First-principles data

We ran r2SCAN+U on RbSrMoF₆ (Imma) and found that its saturation magnetic polarisation J_s is 0.22 T.

When MnNi2Zn (Fm-3m) is calculated with r²SCAN, the saturation magnetic polarisation J_s is 1.22 T and the Fermi-level spin polarization is 26 %.

When Eu6CrSi2S14 (P3) is calculated with r²SCAN, the saturation magnetic polarisation J_s is 0.91 T and the Fermi-level spin polarization is 100 %.

We ran r²SCAN on K2NiFe(CN)6 (Fm-3m) and found that its saturation magnetic polarisation J_s is 0.089 T.

We ran r2SCAN+U on BaCeInBr₆ (P3̄1c) and found that its saturation magnetic polarisation J_s is 0.031 T.

When CrMn₂As₃ (P2/m) is calculated with r²SCAN, the saturation magnetic polarisation J_s is 1.18 T and the Fermi-level spin polarization is 27 %.

When Rb₃NaCr₂Cl₉ (P3̄m1) is calculated with r2SCAN+U+rVV10, the saturation magnetic polarisation J_s is 0.22 T.

We ran r²SCAN on CaGa₃(BO₃)₄ (R32) and found that its saturation magnetic polarisation J_s is 0.060 T and its Fermi-level spin polarization is -99 %.

We ran r²SCAN on V₆Rh₅Ir (C2/m) and found that its saturation magnetic polarisation J_s is 0.12 T and its Fermi-level spin polarization is -2 %.

When Cs₂LiCeF₆ (Fm3̄m) is calculated with r2SCAN+U, the saturation magnetic polarisation J_s is 0.065 T.

We ran r2SCAN+rVV10 on CeAm₃As₄ (Cmmm) and found that its saturation magnetic polarisation J_s is 1.06 T and its Fermi-level spin polarization is 100 %.

When CoFeAm₂O₆ (P2₁/c) is calculated with r2SCAN+U, the saturation magnetic polarisation J_s is 0.73 T.